Simulation summary

compound	space group	functional	result
La2Cu15Al2	R-3m	DFT-r2SCAN	energy above the convex hull 48 meV atom⁻¹; cohesive energy E_c 4.01 eV atom⁻¹; electronic DOS g(E_F) 0.55 per eV per atom; band-structure Sommerfeld coefficient γ_band 24.9 mJ/(mol K²); density ρ 7.83 g/cm³
Ta5Mo3	P2/m	DFT-r2SCAN	energy above the convex hull 5 meV atom⁻¹; cohesive energy E_c 7.25 eV atom⁻¹; electronic DOS g(E_F) 0.77 per eV per atom; band-structure Sommerfeld coefficient γ_band 14.56 mJ/(mol K²); density ρ 14.57 g/cm³; formation enthalpy with spin-orbit coupling -0.171 eV atom⁻¹
Ti4CuAu3	P4mm	DFT-r2SCAN	energy above the convex hull 18 meV atom⁻¹; cohesive energy E_c 4.50 eV atom⁻¹; electronic DOS g(E_F) 0.51 per eV per atom; band-structure Sommerfeld coefficient γ_band 9.60 mJ/(mol K²); density ρ 10.84 g/cm³; formation enthalpy with spin-orbit coupling -0.408 eV atom⁻¹
Al1 La2 Mg3 Ni2	Cm	DFT-r2SCAN	energy above the convex hull 17 meV atom⁻¹; cohesive energy E_c 3.55 eV atom⁻¹; electronic DOS g(E_F) 0.43 per eV per atom; band-structure Sommerfeld coefficient γ_band 8.00 mJ/(mol K²); density ρ 4.81 g/cm³
Ca4 Ga2 In1	R-3m	DFT-r2SCAN	energy above the convex hull 92 meV atom⁻¹; cohesive energy E_c 2.76 eV atom⁻¹; electronic DOS g(E_F) 0.42 per eV per atom; band-structure Sommerfeld coefficient γ_band 7.00 mJ/(mol K²); density ρ 3.42 g/cm³
Ag2 Ca3 Si4	C2/m	DFT-r2SCAN	energy above the convex hull 51 meV atom⁻¹; cohesive energy E_c 3.85 eV atom⁻¹; electronic DOS g(E_F) 0.38 per eV per atom; band-structure Sommerfeld coefficient γ_band 8.10 mJ/(mol K²); density ρ 3.79 g/cm³
Ag4 Ba1 Ca2 Mg1	R-3m	DFT-r2SCAN	energy above the convex hull 79 meV atom⁻¹; cohesive energy E_c 2.63 eV atom⁻¹; electronic DOS g(E_F) 0.57 per eV per atom; band-structure Sommerfeld coefficient γ_band 10.64 mJ/(mol K²); density ρ 5.12 g/cm³
B1 Ca2 Pt6 Sn1	R-3m	DFT-r2SCAN	energy above the convex hull 76 meV atom⁻¹; cohesive energy E_c 5.54 eV atom⁻¹; electronic DOS g(E_F) 0.22 per eV per atom; band-structure Sommerfeld coefficient γ_band 5.1 mJ/(mol K²); density ρ 12.32 g/cm³; formation enthalpy with spin-orbit coupling -0.724 eV atom⁻¹
Au1 Ca2 Ge3	Fmmm	DFT-r2SCAN	energy above the convex hull 4 meV atom⁻¹; cohesive energy E_c 3.87 eV atom⁻¹; electronic DOS g(E_F) 0.13 per eV per atom; band-structure Sommerfeld coefficient γ_band 1.92 mJ/(mol K²); density ρ 6.06 g/cm³; formation enthalpy with spin-orbit coupling -0.680 eV atom⁻¹
Co5 P3 Sc2	Cmc21	DFT-r2SCAN	energy above the convex hull 112 meV atom⁻¹; cohesive energy E_c 4.94 eV atom⁻¹; electronic DOS g(E_F) 0.44 per eV per atom; band-structure Sommerfeld coefficient γ_band 10.3 mJ/(mol K²); density ρ 6.45 g/cm³
Sr2AgAl4Ge3	P-4m2	DFT-r2SCAN	energy above the convex hull 122 meV atom⁻¹; cohesive energy E_c 3.57 eV atom⁻¹; electronic DOS g(E_F) 0.28 per eV per atom; band-structure Sommerfeld coefficient γ_band 6.7 mJ/(mol K²); density ρ 4.67 g/cm³
Au5 La2 Si3	Ibam	DFT-r2SCAN	energy above the convex hull 4 meV atom⁻¹; cohesive energy E_c 4.58 eV atom⁻¹; electronic DOS g(E_F) 0.42 per eV per atom; band-structure Sommerfeld coefficient γ_band 9.9 mJ/(mol K²); density ρ 11.01 g/cm³; formation enthalpy with spin-orbit coupling -0.714 eV atom⁻¹